Calculated properties

Tl2MnZr2Se6 in C2/m / r2SCAN+rVV10 shifted to the HSE06 gap / refractive index at 589 nm nearly normal to the ac plane 3.22 / refractive index at 589 nm in a direction 52° from the a axis 3.49 / RI at 589 nm (36° from the c axis) 3.64
RhAg<sub>2</sub>TlF<sub>8</sub> in P2/m / r2SCAN shifted to the HSE06 gap / refractive index at 589 nm in a direction 38° from the a axis 1.93 / b-axis refractive index at 589 nm 2.20 / RI at 589 nm (40° from the c axis) 2.33
NpPb<sub>2</sub>O<sub>5</sub> in Immm / r2SCAN shifted to the HSE06 gap / refractive index along the a axis at 589 nm 2.39 / b-axis refractive index at 589 nm 2.38 / real part of the refractive index for E ∥ c at 589 nm 2.53
Zn<sub>2</sub>CaCl<sub>6</sub> in C2/m / r2SCAN+rVV10 shifted to the HSE06 gap / real part of the refractive index for E ∥ c at 589 nm 1.72 / b-axis refractive index at 589 nm 1.73 / refractive index at 589 nm normal to the bc plane 1.74